Simulation summary

Within DFT-r2SCAN, monoclinic Ca3 O13 P4 (space group C2/c, #15) is found to have a stiffness coefficient c11 of 142 GPa, a stiffness coefficient c12 of 73.8 GPa, a stiffness coefficient c13 of 59.3 GPa, a stiffness coefficient c22 of 78.0 GPa, a stiffness coefficient c23 of 52.8 GPa and a stiffness coefficient c33 of 105 GPa.